DFT results

Within r2SCAN+rVV10, a cubic LaCd(100)/monoclinic TaON(111) stack (remark: this method failed a lab check: work of separation) is found to have a work of separation of 2.38 J/m².
a trigonal SrMg2N2(0001)/hexagonal WSe2(0001) stack was studied in r2SCAN+rVV10, where its work of separation equals 0.46 J/m², its shortest distance across equals 2.89 Å and its interface dipole equals -0.46 eV.